Calculated properties

r²SCAN+rVV10 run on Mg2SbN [P63/mmc] finished: net spin moment = 0.00 μ_B/atom
DFT (PBEsol) run on VS₂, nanosheet, bilayer, 180° twist, S above a hollow site finished: net spin moment = 0.19 μ_B/atom
r2SCAN meta-GGA run on CsScMo₂O₈ [P-3m1] finished: net spin moment = 0.00 μ_B/atom
r²SCAN+rVV10 run on UNBr [Pmmn] finished: net spin moment = 0.00 μ_B/atom
r²SCAN+rVV10 run on La₆Ge₂I₇ [C2/m] finished: net spin moment = 0.00 μ_B/atom
r²SCAN+rVV10 run on Rb₂FePd₂Se₄ [Fmmm] finished: net spin moment = 0.00 μ_B/atom
optB86b-vdW run on tetragonal LiInO₂ finished: net spin moment = 0.00 μ_B/atom
HSE06+D3 run on YSbBr₆ [P-31m] finished: net spin moment = 0.00 μ_B/atom
r²SCAN+rVV10 run on Tl₂CoBr₄ [P2₁/m] finished: net spin moment = 0.00 μ_B/atom
r2SCAN meta-GGA run on NbP₂O₇ [P2₁] finished: net spin moment = 0.10 μ_B/atom
HSE06 hybrid DFT run on SrTiF₆ [R-3m] finished: net spin moment = 0.00 μ_B/atom
r2SCAN meta-GGA run on Sr5PdCd2 [Fmmm] finished: net spin moment = 0.03 μ_B/atom
DFT (PBE) run on LiLaGe [P6₃mc] finished: net spin moment = 0.00 μ_B/atom
r²SCAN+D3 run on NH₃F [R-3m] finished: net spin moment = 0.00 μ_B/atom
r2SCAN meta-GGA run on LuTi₃(BO₃)₄ [R32] finished: net spin moment = 0.15 μ_B/atom
r2SCAN meta-GGA run on SmTh [R-3m] (remark: 4f moments left out) finished: net spin moment = 0.00 μ_B/atom
DFT (PBE) run on Zr₉Ni₁₁ [I4/m] finished: net spin moment = 0.00 μ_B/atom
vdW-DF3-opt2 run on RbCaF3 [Pnma] finished: net spin moment = 0.00 μ_B/atom
r2SCAN meta-GGA run on ZnGa₂TiN₄ [Pmn2₁] finished: net spin moment = 0.00 μ_B/atom
r²SCAN+rVV10 run on NaCu₃Se₂ [C2/m] finished: net spin moment = 0.00 μ_B/atom
DFT (PBE) run on Cs2NaAl3F12 [R-3m] finished: net spin moment = 0.00 μ_B/atom
r2SCAN meta-GGA run on La3GaO6 [Cmc21] finished: net spin moment = 0.00 μ_B/atom
r²SCAN+rVV10 run on Rb₃V₂Cl₇ [Cmmm] finished: net spin moment = 0.00 μ_B/atom
r2SCAN meta-GGA run on TlPb₃ [Pm-3m] finished: net spin moment = 0.00 μ_B/atom